Computed values

r2SCAN predicts that BiSc5Te4 in Immm has a magnetic moment of 0.00 μB per formula unit.
r2SCAN gives rhombohedral MnZnSe2 in R3m a net magnetic moment of 0.00 μB/formula unit.